Calculated properties

- AlBiO6Sr2 [I4/m]: r2SCAN+rVV10 volume of the conventional unit cell 248.0 Å³, number of formula units Z 2
- ordered Al1.5In0.5O3 [Pc]: DFT (PBEsol) unit-cell volume 184.1 Å³, number of atoms in the cell 20
- trigonal Se [P3_221]: PBE+D3(BJ) unit-cell volume (3 atoms) 72.58 Å³
- Cu5Zn8 [I-43m]: r2SCAN meta-GGA conventional cell volume 667.2 Å³, number of formula units Z 4
- CdTi2 [P6_3/mmc]: MACE-MPA-0 (machine-learned potential) unit cell volume 110.7 Å³, number of formula units Z 2
- C3Hf4N [Pm-3m]: PET-OMAD-S (machine-learned potential) unit cell volume (Z = 1) 96.10 Å³
- Al2SSe [R3m]: rev-vdW-DF2 volume of the unit cell (hexagonal axes) 280.4 Å³, number of formula units Z 3
- Au3Ca6Ge5 [Cm]: r2SCAN meta-GGA conventional cell volume 655.5 Å³, number of atoms in the cell 28, volume per atom 23.41 Å³
- Bi2MgNi2Ti [I-42d]: PET-OMat-S (machine-learned potential) cell volume V (24 atoms) 465.5 Å³
- NiB [Pnma]: DFT (PBE) unit cell volume (16 atoms) 129.6 Å³
- Ni4BP [P21/m]: r2SCAN meta-GGA volume of the unit cell (Z = 2) 116.9 Å³, volume per atom 9.740 Å³
- SnPbBe2SeTe3 [Pm]: SevenNet-l3i5 (machine-learned potential) unit cell volume 227.4 Å³, number of atoms in the cell 8
- Se2Sn [R-3m]: rev-vdW-DF2 volume of the conventional unit cell (hexagonal axes, Z = 3) 242.6 Å³
- Mn2O6TeZn [R3]: r2SCAN+U+rVV10 unit-cell volume (hexagonal axes, Z = 3) 336.0 Å³, volume per atom 11.20 Å³
- (C6H10O4N2)Cl2 [P-1]: r2SCAN+rVV10 unit cell volume (Z = 1) 223.9 Å³
- ScTiRh2 [P4/mmm]: r2SCAN meta-GGA volume of the conventional unit cell 62.80 Å³, number of formula units Z 1
- InKSe2 [I-4m2]: PET-OMat-S+D3(BJ) (machine-learned potential) unit cell volume 233.2 Å³, number of atoms in the cell 8
- MgZnSn2O6 [Pm]: PET-OMAD-S (machine-learned potential) unit cell volume 235.8 Å³, number of formula units Z 2
- GeMo2Si7W2 [P4mm]: PET-MAD-S 1.6 (machine-learned potential) unit cell volume 162.2 Å³, number of formula units Z 1
- B14Be3 [R3m]: r2SCAN meta-GGA volume of the conventional unit cell (hexagonal axes, 51 atoms) 362.1 Å³
- rock salt CTa: DFT (PBE) unit cell volume (Z = 4) 89.82 Å³, volume per atom 11.23 Å³
- GaAlAs2 [Pmn21]: DFT (PBE) unit-cell volume (8 atoms) 189.2 Å³
- FeSiU [Pnma]: DFT (PBE) cell volume V (Z = 4) 185.4 Å³
- ordered PbSn0.5Si0.5P2 [I-4]: PET-MAD-S 1.6 (machine-learned potential) cell volume 405.5 Å³, number of atoms in the cell 16
- ordered Ga0.25Al0.75N [Pm]: DFT (PBE) unit-cell volume 87.30 Å³, number of atoms in the cell 8
- CdSSeSn [R3m]: PET-OMAD-S (machine-learned potential) unit cell volume (hexagonal axes) 275.6 Å³, number of atoms in the cell 12
- LaOsSi3 [I4mm]: revTPSS cell volume V 179.3 Å³, number of formula units Z 2, volume per atom 17.93 Å³
- Ag3Sn [P63/mmc]: revTPSS unit cell volume 144.8 Å³, number of formula units Z 2
- GeN8Si2SnZr2 [Pm]: DFT (PBE) volume of the unit cell 195.0 Å³, number of formula units Z 1
- Ba3TaRu2O9 [P4/mmm]: r2SCAN meta-GGA (remark: not the ground state) volume of the unit cell (15 atoms) 199.2 Å³
- B5P3As2 [R3m]: DFT-LDA unit cell volume (hexagonal axes) 362.0 Å³, number of formula units Z 3, volume per atom 12.07 Å³
- FeRh [P4/nmm]: r2SCAN meta-GGA conventional cell volume (4 atoms) 53.04 Å³